compound & space group & method & energy required to separate the solid into free neutral atoms [eV/atom] \\
\hline
monoclinic B2H4O4 & P21/c, no. 14 & r2SCAN+rVV10 & 4.78 \\
monoclinic Ba3O15Sr2Ti5 & C2/m, no. 12 & r2SCAN+rVV10 & 6.61 \\
inverse spinel Fe2MgO4 & Imma, no. 74 & DFT-r2SCAN & 5.27 \\